First-principles data

lanthanum monosilicate (space group No. 15), (001) face, La termination above O, from the bulk band edges | HSE06 hybrid DFT | surface ionisation energy: 5.74 eV
CdGePAs (space group Cc), (010) surface, 4.1 Å film | HSEsol | surface ionisation energy: 5.89 eV
W3MoS8 (space group No. 187), (0001) face, S termination above Mo, from the bulk band edges | r²SCAN+rVV10 | surface ionisation energy: 5.35 eV
Zn3BeAl8O16 (space group No. 115), (001) face | r2SCAN meta-GGA | surface ionisation energy: 6.30 eV
Cs2SrSn2S4 (space group No. 12), (110) face, 7.9 Å film | DFT-LDA | surface ionisation energy: 4.31 eV
TlMnAs3S6 (space group No. 159), (11-20) face, S termination above As (out of AsS) and S, from the bulk band edges | r2SCAN meta-GGA | surface ionisation energy: 6.03 eV
KAg3Te2 (space group No. 12), (100) face, 15.7 Å film | TM | surface ionisation energy: 3.96 eV
calcium selenate (space group No. 88), (101) face, Ca termination above O, from the bulk band edges | r2SCAN meta-GGA | surface ionisation energy: 6.82 eV
Cs3K2AuAs2 (space group No. 166), (11-20) face, 6.0 Å film | DFT (PBEsol) | surface ionisation energy: 1.47 eV
HgTe (space group P-3m1), (10-12) surface | r²SCAN+rVV10 | surface ionisation energy: 5.23 eV; vs lab value: HgTe (F-43m): surface ionisation energy 5.5 eV (photoelectric threshold)
SrSe2F10 (space group No. 15), (40-1) face, half a plane of F termination above SeF, F, F, half a plane of F, Sr, 2 F, F, F, SeF, SeF, F, F, 2 F and Sr, from the bulk band edges | HSE06 hybrid DFT | surface ionisation energy: 9.00 eV
Cs2TiBr5I (space group No. 107), (100) face, 3.8 Å film | r2SCAN meta-GGA | surface ionisation energy: 6.27 eV